Computed values

Within r²SCAN, YIr2P (I41/amd) is found to have a mean Y Bader volume of 14.0 Å^3, a mean Ir Bader volume of 20.7 Å^3 and a mean P Bader volume of 13.7 Å^3.
Within r²SCAN, Cd3Se2Te (P3m1) is found to have a lowest zone-center optical phonon frequency (negative if imaginary) of 19.31 cm^-1.